Simulation summary

crystal	space group	system	theory	remark	result	experiment
ReGd2O5	P4/n, No. 85	-	r²SCAN	-	ρ 9.18 g cm⁻³; E_hull (compound itself excluded from the hull) -16 meV atom⁻¹; cohesion energy 6.74 eV atom⁻¹	-
CsCl-type AlIr	-	-1% biaxial strain parallel to (001)	r²SCAN	-	minimum optical phonon frequency ω_min at the Γ point (imaginary modes negative) 298.3 cm-1	-
IrLiO3	R3c, No. 161	wavelength: 633, thickness: 200	GGA-PBEsol	-	CIELAB a* -6; colour coordinate b* -26; C* 26; solar absorptance of a flat surface 49 %; T_vis (daylight, 200 nm thick film) 10 %; width of the hyperbolic energy window 0.00 eV	-
NaCs2Sb	Cmcm, No. 63	-	GGA-PBE	-	ρ 3.44 g cm⁻³; E_hull (compound itself excluded from the hull) -10 meV atom⁻¹; cohesion energy 1.71 eV atom⁻¹	-
Ni2Ca2O5	Pbam, No. 55	-	r²SCAN+U	-	magnetic moment per atom 0.22 μ_B/atom	-
SnCoRh2	Fm-3m, No. 225	-	GGA-PBE	-	average volume per atom 15.0 Å³ per atom	-
BiScNb2O8	C2	-	r²SCAN	-	heat of formation -2.78 eV atom⁻¹	-
VZr2CN2	I4mm, No. 107	-	GGA-PBEsol	doubtful; without LO-TO splitting	highest Γ-point phonon frequency 659 cm-1	-
CoScH4	Cmcm, No. 63	-	r²SCAN	-	computed band gap E_g 0.00 eV	-
AcN (actinium nitride)	R3m, No. 160	-	r²SCAN+rVV10	-	heat of formation -1.37 eV atom⁻¹	-
ordered Ga0.5Al0.5Bi	P3m1, No. 156	neutral aluminum vacancy, 36-atom cell, μ_i = μ_i(pure element)	r²SCAN	-	formation energy 1.34 eV	-
HfZrSr2O6	I4/m, No. 87	-	GGA-PBEsol	-	average volume per atom 13.6 Å³ per atom	-
La3SbSe6	Pm, No. 6	-	HSE06	-	computed E_g^dir 1.86 eV	-
tetragonal AlPt3	P4/mbm, No. 127	hydrogen interstitial	r²SCAN	-	binding energy (BE) of one additional H atom -0.46 eV; volume change on inserting one H atom 3.4 Å3; change in total cell magnetisation on addition of one hydrogen atom 0.00 μ_B	-
wurtzite AlN	P63mc	-	r²SCAN	-	low-frequency dielectric constant 8.2	static permittivity 8.8 (at 10 GHz)
L12 Pd3Au	Pm-3m	+1% biaxial strain in the (110) plane	EAM (force field)	-	minimum optical phonon frequency ω_min at the Γ point (imaginary modes negative) 106.8 cm-1	-
BaCu2CdC6N6	C2/m, No. 12	-	r²SCAN	-	ρ 2.80 g cm⁻³; E_hull (compound itself excluded from the hull) 327 meV atom⁻¹; cohesion energy 5.25 eV atom⁻¹	-
YTlSe2	R-3m, No. 166	-	HSE06	-	computed E_g^dir 2.58 eV	-
BiPoBr	R-3m, No. 166	-	rev-vdW-DF2	-	average volume per atom 36.5 Å³ per atom	-
ordered Ta0.5Nb0.5B	P4/mmm, No. 123	-	GGA-PBEsol	-	heat of formation -0.66 eV atom⁻¹	-
GaHgF4	P21/c, No. 14	-	r²SCAN	-	average volume per atom 15.4 Å³ per atom	-
NbTaTiC3	I4mm, No. 107	-	PET-OMat-S (machine-learned potential)	-	bulk elastic modulus 281 GPa	-
WTe2 (tungsten ditelluride)	P-6m2, No. 187	-	optB86b-vdW	-	magnetic moment per atom 0.00 μ_B/atom	-
Ca2MgTeO6	R-3	-	r²SCAN	-	magnetic moment per atom 0.00 μ_B/atom	-
rock-salt hafnium nitride	Fm-3m, No. 225	-	GGA-PBE	-	N(E) within ~0.4 eV of E_F 0.308 states/eV per atom	-
Rh5Mg4Gd	P4/m, No. 83	-	r²SCAN	-	computed band gap E_g 0.00 eV	-
BN (boron nitride)	P-6m2, No. 187	pressurized to 3 GPa	rev-vdW-DF2	-	bulk elastic modulus 164 GPa	BN (cubic, F-43m) at ambient pressure: bulk modulus 387 GPa
Ta2LiNaS6	R3, No. 146	-	GGA-PBE	doubtful	low-frequency dielectric constant 63.8	-
Na5VO8S	Pc, No. 7	-	DD-r²SCANH	-	computed band gap E_g 8.42 eV	-
SnCo2Se3S	Cm, No. 8	-	r²SCAN	-	average volume per atom 24.0 Å³ per atom	-
ordered SnTe0.5Se1.5	C2/m, No. 12	-	r²SCAN+rVV10 with independent particles and r²SCAN+rVV10's gap, where absorption reaches 1 per μm	by direct transitions alone, 0.42 eV above the indirect gap	photon energy at which the absorption coefficient reaches 1 μm⁻¹ 0.75 eV	-
Zr2HfN3	P-3m1, No. 164	-	GGA-PBEsol	-	C33 442.2 GPa; C44 201.7 GPa; Drude plasma energy ħω_p averaged over directions 8.202 eV; c-axis unscreened plasma energy 8.023 eV; orientation-averaged ρλ product 7.400 10⁻¹⁶ Ω m²; in-plane ρλ product 7.138 10⁻¹⁶ Ω m²	-